Computed values

Task: estimate the r2SCAN+rVV10 result for CuNiIrBa [R3m].
Answer: unit cell volume (hexagonal axes, 12 atoms) 247.8 Å³

Task: estimate the DFT (PBEsol) result for NiCo2RuSi8 [Pmmm].
Answer: unit cell volume (12 atoms) 157.8 Å³

Task: estimate the PBE+D3 result for Bi2TeI [R-3m].
Answer: unit-cell volume (hexagonal axes, Z = 6) 923.0 Å³

Task: estimate the rVV10 result for elemental sulfur [I4/mmm].
Answer: conventional cell volume 92.24 Å³, number of atoms in the cell 4 and volume per atom 23.06 Å³